DFT results

Task: estimate the HSE06+D3 result for HfSiTe4 (Cmc21).
Answer: calculated electronic band gap 0.7 eV